Computed values

When Na2HPO3·5H2O in No. 31 is calculated with r²SCAN+rVV10 shifted to the HSE06 gap, the onset of direct absorption at 1 per μm is 7.91 eV, the calculated onset above band gap is 0.73 eV, the onset of direct absorption at 10 per μm is 8.22 eV, the direct absorption at 589 nm is 0.00 per μm and the efficiency of an ideal solar cell 0.5 μm thick by direct absorption is 0.0 %.

We ran r2SCAN on Ga2Ti2O7 in C2/m and found that its calculated band gap is 2.9 eV.